DFT results

1. Au5Tl (space group Cmmm): BLYP calculated bandgap energy 0.00 eV
2. Sb2Te2S (space group R-3m), start: HSE06: GW (G0W0 from HSE06) calculated bandgap energy 0.44 eV
3. Ga2S2Te (space group #109): LDA calculated bandgap energy 1.87 eV
4. Cu2In2Sb (space group #12): HSE calculated bandgap energy 0.00 eV